First-principles data

We ran r²SCANh on rhombohedral Li2Ge2Te3 (R-3m, no. 166) and found that its volume of the unit cell (hexagonal axes, 21 atoms) is 527.3 Å³.
We ran PET-OMAD-S+D3(BJ) (machine-learned potential) on monoclinic Cd2Zn4S2TeSe3 (Cm, no. 8) and found that its unit cell volume is 558.3 Å³ and its number of atoms in the cell is 24.
We ran DFT-HSE06 on orthorhombic HfTaNi4Si4 (Cmmm, no. 65) and found that its unit cell volume (20 atoms) is 259.2 Å³.
When TiNi2Al (Fm-3m) is calculated with DFT-PBEsol, the cell volume V (Z = 4) is 197.9 Å³ and the volume per atom is 12.37 Å³.